r²SCAN+rVV10 gives Na₂AgPuBr₈ in P2/m, No. 10 a formation energy of -1.28 eV per atom.